At the r2SCAN level, CsCaHfF$_7$ [Cmcm] shows a density ρ of 4.78 g/cm³, an E$_{compound}$ − E$_{competing}$ phases of -8 meV per atom and a cohesive energy of 5.52 eV/atom. According to r2SCAN, Th$_2$ZrS$_6$ [P-62m] has a density ρ of 6.63 g/cm³, an E$_{compound}$ − E$_{competing}$ phases of 70 meV per atom and a cohesive energy of 5.98 eV/atom.